First-principles data

| crystal | symmetry | functional | result |
|---|---|---|---|
| Ag5Ca | F-43m | r²SCAN | unit cell volume (24 atoms) 477.5 Å³; volume per atom 19.89 Å³ |
| orthorhombic perovskite MgNaH3 | - | r²SCAN | unit cell volume (Z = 4) 218.2 Å³ |
| zinc-blende BeSe | F-43m | GGA-PBEsol | unit cell volume 135.4 Å³; number of formula units Z 4 |
| MnNbTa | Ima2 | MS0 | unit cell volume (Z = 4) 187.7 Å³ |
| Al2PAs | Cm | GFN1-xTB (tight binding) | unit cell volume 343.1 Å³; number of formula units Z 4 |
| FeCo2O3F | C2/m | r2SCAN+U+rVV10 | unit cell volume 305.8 Å³; number of atoms in the cell 28; volume per atom 10.92 Å³ |
| Al32O47 | C2 | r²SCAN | unit cell volume (158 atoms) 1357 Å³ |
| SnCdCu2Te2S2 | Fmm2 | r2SCAN+D3(BJ) | unit cell volume 800.0 Å³; number of atoms in the cell 32 |
| CuPdLa2Ge2 | P-6m2 | GGA-PBEsol | unit cell volume 131.2 Å³; number of atoms in the cell 6 |
| ZnMgO2 | P4/mmm | MACE-MPA-0 (machine-learned potential) | unit cell volume 39.78 Å³; number of formula units Z 1 |
| Na2TeI6 | R-3 | PET-OMat-S+D3(BJ) (machine-learned potential) | unit cell volume (hexagonal axes, 27 atoms) 1007 Å³; volume per atom 37.30 Å³ |
| YTe2 | P4/nmm | vdW-DF-cx | unit cell volume 170.1 Å³; number of atoms in the cell 6 |
| NiCo2Fe3 | Cmmm | PET-OMat-S (machine-learned potential) | unit cell volume (12 atoms) 137.4 Å³ |
| ZnCu3Zr8 | P4/mmm | r²SCAN | unit cell volume (12 atoms) 235.0 Å³ |
| BaNa4Te2 | P21/m | r2SCAN+rVV10 | unit cell volume (Z = 6) 1551 Å³ |
| BInN2 | I-42d | LDA | unit cell volume (Z = 4) 149.3 Å³ |